Simulation summary

Within r2SCAN+rVV10, 189Os Mössbauer spectroscopy of Rb2OsO2Cl4 (I4/mmm) is found to have an Os IS (vs. 189Ir source) of -0.49 mm/s.

189Os Mössbauer spectroscopy of Sm3Os (Pnma) was studied in DFT-r2SCAN, where its Os IS (vs. 189Ir source) equals -2.24 mm/s.